Calculated properties

Calculations on the (001) surface of cubic NaMoF<sub>6</sub> (Fm-3m) (film 4.2 angstroms in thickness) with DFT-PBEsol yield a surface ionization potential of 5.22 eV.
Calculations on the (210) surface of cubic Ga<sub>4</sub>SbAs<sub>3</sub> (P-43m) (terminated by a half-occupied layer of Ga over SbAs, from the bulk band edges) with r2SCAN+rVV10 yield a surface ionization potential of 4.73 eV.
Calculations on the (11-2) surface of PdPt2F9 (C2) (ending in PtF2 over F, from the bulk band edges) with DFT-r2SCAN yield a surface ionization potential of 7.60 eV.
With DFT-HSE06, we obtain for the (001) surface of triclinic Y<sub>2</sub>Co(SO<sub>4</sub>)<sub>2</sub>(TeO<sub>3</sub>)<sub>2</sub> (P-1) (terminated by Y over O, from the bulk band edges) a surface ionization potential of 7.54 eV.
Calculations on the (010) surface of ZnBeSe2 (Pna21) (ending in Se over ZnBe, pattern: 2 of 2 that end so, from the bulk band edges) with DFT-r2SCAN yield a surface ionization potential of 5.99 eV.
With DFT-HSE06, we obtain for the (10-2) surface of monoclinic YScTe<sub>3</sub> (P2<sub>1</sub>/m) (terminated by Te over YTe, Sc and Te, from the bulk band edges) a surface ionization potential of 6.02 eV.
With DFT-HSE06, we obtain for the (111) surface of cubic Ag<sub>3</sub>TaTe<sub>4</sub> (P-43m) (terminated by 3 Ag over 4 Te, from the bulk band edges) a surface ionization potential of 6.27 eV.
Calculations on a (101̄0)-oriented surface of hexagonal MgCsBr₃ (P6₃/mmc, #194) with r2SCAN+rVV10 yield a surface ionization potential of 6.03 eV.
With r2SCAN+rVV10, we obtain for the (013) surface of triclinic ZnIn<sub>3</sub>AsTe<sub>4</sub> (P1) (terminated by Te over ZnIn<sub>2</sub>AsTe, from the bulk band edges) a surface ionization potential of 5.42 eV.
With r2SCAN+U, we obtain for the (100) surface of Ca2MoO4 (Pbca) (ending in O over O and Ca2Mo, from the bulk band edges) a surface ionization potential of 4.13 eV.
Calculations on the (11-1) surface of monoclinic Na<sub>2</sub>Mn(SO<sub>4</sub>)<sub>2</sub> (C2/c) (terminated by Na over O, O and SO<sub>2</sub>, from the bulk band edges) with DFT-HSE06 yield a surface ionization potential of 6.59 eV.
With DFT-HSE06, we obtain for the (001) surface of monoclinic IrV<sub>3</sub>O<sub>9</sub> (C2/c) (terminated by a half-occupied layer of IrO over O, from the bulk band edges) a surface ionization potential of 6.81 eV.
Calculations on the (110) surface of wurtzite-stannite Cu<sub>2</sub>CdSiS<sub>4</sub> (terminated by CdS over CuS, from the bulk band edges) with DFT-r2SCAN yield a surface ionization potential of 4.96 eV.
Calculations on the (11-20) surface of rhombohedral Sr<sub>3</sub>YFeO<sub>6</sub> (R-3c) (terminated by 2 Sr over 2 O, from the bulk band edges) with r2SCAN+U yield a surface ionization potential of 3.48 eV.
Calculations on the (100) surface of orthorhombic Ca<sub>3</sub>In<sub>2</sub>As<sub>4</sub> (Pnnm) with r2SCAN+rVV10 yield a surface ionization potential of 3.74 eV.
Experiment gives PbTe (Fm-3m) a surface ionisation energy of 5 eV (photoemission threshold). With r2SCAN+rVV10, we obtain for the (100) surface of rock-salt PbTe a surface ionization potential of 4.74 eV.
Calculations on the (100) surface of orthorhombic BiF<sub>3</sub> (film 16.3 angstroms in thickness) with HSE12s yield a surface ionization potential of 8.44 eV.
Calculations on the (0001) surface of rhombohedral BiCuP<sub>2</sub>S<sub>6</sub> (R-3) with r2SCAN+rVV10 yield a surface ionization potential of 6.29 eV.
Calculations on the (110) surface of NaGaS2 (I-42d) with DFT-r2SCAN yield a surface ionization potential of 6.02 eV.
Calculations on the (210) surface of NaCl-type CaSe (terminated by a half-occupied layer of CaSe over CaSe, from the bulk band edges) with DFT-HSE06 yield a surface ionization potential of 5.28 eV.
Calculations on the (001) surface of monoclinic GeSi<sub>5</sub> (P2/c) (12.3 Å layer with hydrogen surface passivation) with DFT-r2SCAN (remark: doubtful: the cells may differ in a second way, such as a distortion that only some of them made, so their differences needn't come from the stated change) yield a surface ionization potential of 5.14 eV.
Calculations on the (10-14) surface of MgCdO2 (R-3m) with DFT-r2SCAN yield a surface ionization potential of 5.13 eV.
With DFT-HSE06, we obtain for the (110) surface of tetragonal Mg<sub>2</sub>RuO<sub>4</sub> (P4<sub>1</sub>22) (terminated by a half-occupied layer of Mg over Mg<sub>2</sub>Ru<sub>2</sub>O<sub>6</sub>, from the bulk band edges) a surface ionization potential of 5.02 eV.
With DFT-HSE06, we obtain for the (10-10) surface of hexagonal TiSiO<sub>4</sub> (P6<sub>3</sub>mc) (film 4.8 angstroms in thickness) a surface ionization potential of 7.30 eV.
With r2SCAN+rVV10, we obtain for the (11-1) surface of monoclinic Rb<sub>3</sub>GeSe<sub>3</sub> (C2/c) a surface ionization potential of 3.67 eV.
With DFT-r2SCAN, we obtain for the (01-1) surface of triclinic V<sub>3</sub>S<sub>5</sub> (P1) (terminated by a half-occupied layer of V over 5 S, from the bulk band edges) a surface ionization potential of 5.02 eV.
With DFT-HSE06, we obtain for the (001) surface of monoclinic CrPSe<sub>3</sub>S (C2/m) (terminated by 2 Se over Se, from the bulk band edges) a surface ionization potential of 6.03 eV.
With DFT-HSE06, we obtain for the (011) surface of YMgScSe4 (Imma) (ending in half a plane of Y over Mg, from the bulk band edges) a surface ionization potential of 5.37 eV.
Calculations on the (311) surface of cubic Cu<sub>2</sub>ZnO<sub>4</sub> (Fd-3m) (terminated by 3 O over O, from the bulk band edges) with DFT-r2SCAN yield a surface ionization potential of 6.86 eV.
Calculations on the (100) surface of orthorhombic HgZnSeTe (Pmn2<sub>1</sub>) (film 8.5 angstroms in thickness) with DFT (LDA) yield a surface ionization potential of 5.30 eV.
Calculations on the (110) surface of orthorhombic NaAlP<sub>2</sub>S<sub>6</sub> (Fdd2) (terminated by 2 S (out of 6 S) over 4 S (out of 6 S) and P, from the bulk band edges) with DFT-r2SCAN yield a surface ionization potential of 6.85 eV.
Calculations on the (201) surface of beta-PbO (terminated by Pb over a half-occupied layer of O and Pb, from the bulk band edges) with DFT-HSE06 yield a surface ionization potential of 5.51 eV.